Computed values

rhombohedral Ca3Ag6As4S12 [R3] | r2SCAN | unit cell volume (hexagonal axes) 1892 Å³ | number of atoms in the cell 75
tetragonal Sr2Ni3Sb4 [P-4m2] | PET-OMat-S (machine-learned potential) | volume of the unit cell 210.6 Å³ | number of atoms in the cell 9 | volume per atom 23.40 Å³
MgAlB4 [P6/mmm] | PBEsol | unit cell volume (Z = 1) 53.35 Å³
SnGeO4 [P21/c] | PBEsol | unit-cell volume 118.6 Å³ | number of atoms in the cell 12
orthorhombic TlPbCl3 [Cmcm] | r2SCAN+rVV10 | unit cell volume 598.8 Å³ | number of atoms in the cell 20
triclinic C18H32Cl2N12O4Zn [P-1] | r2SCAN+rVV10 | cell volume V (69 atoms) 659.6 Å³ | volume per atom 9.560 Å³
triclinic Cu2V6O15 [P-1] | r2SCAN | unit cell volume 265.9 Å³ | number of formula units Z 1 | volume per atom 11.56 Å³
orthorhombic IrB [Cmcm] | r2SCAN | unit cell volume (8 atoms) 82.62 Å³ | volume per atom 10.33 Å³
trigonal Ti2Re [P-3m1] | rev-vdW-DF2 | cell volume V (3 atoms) 46.54 Å³ | volume per atom 15.51 Å³
trigonal HfSiC2 [P3m1] | OFR2 | cell volume V 52.35 Å³ | number of atoms in the cell 4 | volume per atom 13.09 Å³
hexagonal Tc3Pt4B5 [P-6m2] | r2SCAN | volume of the unit cell 137.0 Å³ | number of formula units Z 1
orthorhombic TiRuRhCo [Pmmm] | PBEsol | cell volume V 51.37 Å³ | number of atoms in the cell 4 | volume per atom 12.84 Å³
LaPd2Al9 [I41/amd] | r2SCAN | unit-cell volume 824.2 Å³ | number of atoms in the cell 48
Ba4Zr2HfTiO12 [I4mm] | PBEsol | volume of the conventional unit cell 560.2 Å³ | number of atoms in the cell 40
ScInSe3 [Cmc21] | HSE06+D3 | volume of the conventional unit cell 485.0 Å³ | number of formula units Z 4
antifluorite Na2Se | r2SCAN0 | volume of the unit cell 310.2 Å³ | number of formula units Z 4